formula & space group & theory & result \\
\hline
BiFeO3 & R-3 & r2SCAN+U & mh (∥ ab) 4.8 m_0; c-axis hole effective mass 5.6 m_0 \\
tetragonal Cu2ZnHfS4 & I-42m & r²SCAN & mh (∥ ab) 2.6 m_0; c-axis hole effective mass 5.9 m_0 \\
orthorhombic Y2HfO5 & Pnma & r²SCAN & c-axis hole effective mass 2.4 m_0; effective mass of holes in the a direction 2.7 m_0; mh* along b 3.6 m_0 \\
PtGaS & P21 & r²SCAN & effective mass of holes in the a direction 0.17 m_0; mh* along b 0.56 m_0; hole effective mass perpendicular to the ab plane 1.1 m_0 \\
FrHPO3F & P-1 & r²SCAN & mh* (5° from b) 3.5 m_0; hole effective mass at 15° from [1−1−1] 11 m_0 \\
orthorhombic CaMg14CoO16 & Pmmm & r2SCAN+U & mh* along b 17 m_0; effective mass of holes in the a direction 17 m_0 \\
rhombohedral ordered Sr3.5Ca0.5IrO6 & R32 & r²SCAN & mh (∥ ab) 2.5 m_0; c-axis hole effective mass 2.8 m_0 \\
monoclinic Li3Cd2AuO6 & C2/m & r²SCAN & hole effective mass at 15° from the normal to the ab plane 1.7 m_0; hole effective mass at 15 degrees from the crystallographic a direction 2.2 m_0; mh* along b 2.3 m_0 \\
Na2Hg2OsO6 & C2/m & r²SCAN & c-axis hole effective mass 0.58 m_0; mh* along b 21 m_0 \\
tetragonal HfZr2Ni4Bi2Sb2 & I-42m & r²SCAN & mh (∥ ab) 0.97 m_0; c-axis hole effective mass 1.1 m_0 \\
monoclinic RaVF6 & C2/m & r2SCAN+U & effective hole mass along a direction tilted 19° from the normal to the b–c plane 12 m_0; mh* (19° from c) 20 m_0; mh* along b 30 m_0 \\
Li2HoIO6 & R-3 & r²SCAN & mh (∥ ab) 6.1 m_0; c-axis hole effective mass 3.4 m_0 \\
orthorhombic CaZnCo2F8 & Cmmm & r2SCAN+U & effective mass of holes in the a direction 45 m_0 \\
KRaCl3 & R-3 & r2SCAN+rVV10 & mh (∥ ab) 13 m_0; c-axis hole effective mass 11 m_0 \\
triclinic C17H13N3O & P-1 & r2SCAN+rVV10 & hole effective mass at 4° from the normal to the ab plane 10 m_0; mh* (8° from b) 45 m_0 \\
monoclinic BaPt(AsO4)2 & C2/m & r²SCAN & mh* along b 1.4 m_0; effective mass of holes in the a direction 1.9 m_0 \\